Crystal	Functional	Remark	Result
hexagonal Nb2AlC(0001)/cubic copper(110), lattice match 3	r²SCAN+rVV10	-	W_sep 4.00 J/m^2; shortest interatomic distance across the interface 2.45 angstrom; contact potential difference Φ(Nb2AlC) − Φ(Cu) 0.339 eV
cubic Ni3Ge(100)/monoclinic bismuth oxide (10-1)	r²SCAN+rVV10	this method failed a lab check: work of separation	W_sep 1.30 J/m^2
Pnma Sr2Sn(001) on P63/m LaBr3(10-11)	r²SCAN+rVV10	-	W_sep 0.59 J/m^2; shortest interatomic distance across the interface 2.89 angstrom; interface dipole -1.27 eV
hafnium silicate (100) (zircon structure) covered by palladium(001)	r²SCAN+rVV10	this method failed a lab check: a work of adhesion's change between two substrates	W_sep 1.10 J/m^2; W_adh (upper limit 2 × metal surface energy) 1.10 J/m^2; equilibrium contact angle 118 degrees